DFT results

compound & space group & method & energy above hull [meV/atom] & cohesive energy [eV/atom] & states at Fermi level [per eV per atom] & unenhanced Sommerfeld coefficient [mJ/(mol K²)] & density [g/cm³] \\
\hline
Ba$_{4}$YCu$_{3}$O$_{9}$ & Pm-3n & r2SCAN & 0.0 & 5.18 & 0.09 & 3.7 & 6.15 \\